Q: What does SevenNet-l3i5+D3(BJ) (machine-learned potential) give for the calcium indium telluride CaIn2Te4 in I-4, no. 82?
A: The unit cell volume is 480.7 Å³ and the number of formula units Z is 2.